We ran r²SCAN with spin–orbit coupling on mobile electrons in GaRhS$_3$ [Pnma] and found that its max. power factor/τ (T = 300 K) is 27 ×10¹⁰ W/(m K² s), its max. power factor/τ (T = 600 K) is 50 ×10¹⁰ W/(m K² s) and its max. power factor/τ (T = 900 K) is 58 ×10¹⁰ W/(m K² s).

When electrons in In5As3S3 [Pmm2] is calculated with HSE06 with spin–orbit coupling, the max. power factor/τ (T = 300 K) is 1.4 ×10¹⁰ W/(m K² s), the max. power factor/τ (T = 600 K) is 3.7 ×10¹⁰ W/(m K² s) and the max. power factor/τ (T = 900 K) is 6.7 ×10¹⁰ W/(m K² s).

When electrons in BaSi2O5 [Pnma] is calculated with HSE06 with spin–orbit coupling, the max. power factor/τ (T = 300 K) is 2.9 ×10¹⁰ W/(m K² s), the max. power factor/τ (T = 600 K) is 8.4 ×10¹⁰ W/(m K² s) and the max. power factor/τ (T = 900 K) is 15 ×10¹⁰ W/(m K² s).

We ran r²SCAN with spin–orbit coupling on mobile electrons in YHSe [P-6m2] and found that its maximum power factor divided by relaxation time at 300 K with a Seebeck coefficient magnitude of at least 100 μV/K is 2.5 ×10¹⁰ W/(m K² s) and its maximum power factor divided by relaxation time at 600 K with a Seebeck coefficient magnitude of at least 100 μV/K is 24 ×10¹⁰ W/(m K² s).